Calculated properties

TiLaTlO<sub>4</sub> [P4/nmm]; r2SCAN+rVV10; Ti-site V<sub>zz</sub>: 2.55 ×10²¹ V/m²; (V<sub>xx</sub> − V<sub>yy</sub>)/V<sub>zz</sub> at the Ti site: 0.00; Ti quadrupolar coupling constant C<sub>Q</sub> (absolute value): 15.2 MHz; highest zero-field quadrupole resonance frequency of the Ti nuclei: 3.26 MHz
CaSr<sub>3</sub>Ba<sub>2</sub>S<sub>6</sub> [C2/m]; r2SCAN+rVV10; shear modulus: 32.4 GPa; elastic modulus (E): 80.5 GPa; negative ratio of transverse to axial strain: 0.24; density: 3.76 g/cm^3; bulk modulus B: 52.0 GPa; universal anisotropic index: 0.65
YSrLiS<sub>3</sub> [C2/m]; DFT-r2SCAN; hull distance: 1 meV atom⁻¹; crystal binding energy relative to isolated atoms: 4.96 eV per atom; density: 3.43 g/cm^3
barite (barium sulfate); vdW-DF3-opt2; isotropic modulus of rigidity: 20.5 GPa; polycrystalline Young's modulus E: 55.3 GPa; effective isotropic Poisson ratio: 0.346; elastic stiffness coefficient c<sub>11</sub>: 98.6 GPa; elastic stiffness coefficient c<sub>12</sub>: 54.6 GPa; elastic stiffness coefficient c<sub>13</sub>: 35.1 GPa [experimental value: shear modulus = 22.8 GPa (barite, 298 K, Voigt-Reuss-Hill average), Young's modulus = 57.8 GPa (barite, polycrystal, natural massive barite), Poisson's ratio = 0.33 (barite, isotropic polycrystalline average)]
CuPt<sub>2</sub>Pd [P4/mmm]; DFT-r2SCAN; theoretical band gap E<sub>g</sub>: 0.00 eV
AlCe<sub>3</sub> [Pm-3m]; DFT-r2SCAN; magnetization M: 0.96 μB per atom
La2NiPdC [P4/mmm]; DFT-r2SCAN; La 5d PDOS at E<sub>F</sub> (states/eV/La atom): 0.49; La 4f PDOS at E<sub>F</sub> (states/eV/La atom): 0.049; Ni 3d PDOS at E<sub>F</sub> (states/eV/Ni atom): 0.46; Pd 4d PDOS at E<sub>F</sub> (states/eV/Pd atom): 0.092; C 2p PDOS at E<sub>F</sub> (states/eV/C atom): 0.20
Ga<sub>6</sub>PtHf [R-3m]; DFT (LDA) (remark: doubtful: it includes the strain energy of another functional's geometry); formation energy per atom: -0.34 eV per atom
SnAuAgSe<sub>4</sub> [Imma]; r2SCAN+rVV10; N(E<sub>F</sub>) with SOC: 0.28 per eV per atom
LiBa2As2 [C2/m]; r2SCAN+SOC; valence-band spin splitting Δ<sub>v</sub>: 0.00 meV; linear spin-splitting coefficient for holes: 0.00 eV Å; spin-orbit-induced spin splitting in the conduction band: 0.00 meV; spin-splitting parameter α of the conduction band: 0.00 eV Å
SnSc<sub>2</sub>CoO<sub>6</sub> [R3]; r2SCAN+U; Co 3d orbital occupancy per atom: 7.2; band center ε_3d − E<sub>VBM</sub> of occupied Co states: -2.30 eV; Sc 3d orbital occupancy per atom: 1.2; band center ε_3d − E<sub>VBM</sub> of occupied Sc states: -3.10 eV; Sn 5s orbital occupancy per atom: 0.6; band center ε_5s − E<sub>VBM</sub> of occupied Sn states: -6.74 eV
Cu<sub>5</sub>YBa<sub>2</sub>S<sub>6</sub> [C2/m], (010) facet, top layer Cu5YBa2S6, then Cu5YBa2S6, from the bulk band edges; DFT-HSE06; surface ionization potential (IP): 4.56 eV
AlMnCu<sub>2</sub>Te<sub>4</sub> [I-42m], at 300 K; r2SCAN+rVV10 (remark: metallic, and in good metals electrons carry most of the heat; the lattice part leaves out scattering by electrons, so may be too high); phonon thermal conductivity along the a axis: 7.7 W m-1 K-1; b-direction phonon thermal conductivity k<sub>ph</sub>: 7.7 W m-1 K-1; lattice thermal conductivity along the c axis: 7.5 W m-1 K-1
SnZn<sub>2</sub>La<sub>2</sub> [Immm]; DFT-HSE06; frequency of the lowest Γ-point optical mode (negative values denote imaginary frequencies): 79.89 cm⁻¹
Sn<sub>2</sub>BaO<sub>3</sub> [C2/c], (111) facet, top layer Sn, then Ba, from the bulk band edges; DFT-HSE06; surface ionization potential (IP): 4.08 eV
Al<sub>2</sub>AuHf<sub>2</sub> [P4/mbm]; DFT-r2SCAN; unscreened free-electron (Drude) plasma energy: 2.72 eV; smallest eigenvalue of the unscreened plasma frequency tensor: 1.94 eV; energy of the lowest-lying plasmon: 14.44 eV; fraction of incident sunlight absorbed by an opaque specimen: 49 %; luminous transmittance T<sub>lum</sub> for a 10 nm thin film: 21 %; spectral extent of optical hyperbolicity: 0.17 eV
IrAlF<sub>6</sub> [R-3]; DFT-r2SCAN; average on-site harmonic force constant for aluminum: 365 N/m; average on-site harmonic force constant for iridium: 627 N/m; average on-site harmonic force constant for fluorine: 185 N/m
HfSe<sub>2</sub>/MoSeTe bilayer; r2SCAN+rVV10 with HSE06 band edges (remark: unreliable, as it has next to no gap); ΔE<sub>c</sub> (HfSe<sub>2</sub> relative to MoSeTe): -1.26 eV
SnGeSe<sub>4</sub> [P2<sub>1</sub>/m], nanosheet, 1 layer; DFT (LDA); surface electron affinity χ: 5.58 eV
FeNiTeO<sub>6</sub> [P4<sub>2</sub>nm]; DFT-HSE06; theoretical smallest valence-to-conduction band separation at the same k-point: 1.50 eV; theoretical SOC-corrected band gap: 1.45 eV
Sn<sub>3</sub>Rh<sub>2</sub>Y<sub>2</sub> [C2/m]; DFT-r2SCAN; Y 4d orbital occupancy per atom: 2.0; normalized first moment of the occupied Y 4d projected density of states about E<sub>F</sub>: -2.21 eV; Rh 4d orbital occupancy per atom: 8.5; normalized first moment of the occupied Rh 4d projected density of states about E<sub>F</sub>: -2.53 eV; Sn 5s orbital occupancy per atom: 1.3; normalized first moment of the occupied Sn 5s projected density of states about E<sub>F</sub>: -7.99 eV
Cs2AgSbI6 [Fm-3m]; r2SCAN+rVV10; d<sub>NN</sub>(Ag–I): 2.95 angstrom; d<sub>NN</sub>(Sb–I): 3.00 angstrom; d<sub>NN</sub>(Cs–I): 4.21 angstrom
AlAsS<sub>3</sub> [C2/m]; r2SCAN+rVV10; vibrational free energy at 50 K: 44 meV atom⁻¹; vibrational free energy at 100 K: 41 meV atom⁻¹; vibrational free energy at 200 K: 25 meV atom⁻¹; vibrational free energy at 298 K: 1 meV atom⁻¹; vibrational free energy at 600 K: -116 meV atom⁻¹; vibrational free energy at 1000 K: -328 meV atom⁻¹
Sn<sub>2</sub>Ga<sub>2</sub>Ag<sub>3</sub> [P-1]; DFT-r2SCAN; absorption cross section per unit volume of a small sphere in water from 400 to 700 nm: 10 μm²/μm³; absorption cross section per unit volume of a small sphere in water from 700 to 1350 nm: 2.9 μm²/μm³